Calculated properties

With r2SCAN, we obtain for RbZnBe3F9 (P-6c2) (remark: signs depend on the cell's orientation) a piezoelectric coefficient d22 of 1.5 pC/N.